CsSrLaNi6P6 in P4/nmm by r2SCAN, from the Fermi surface -> mean plasma frequency 4.03 eV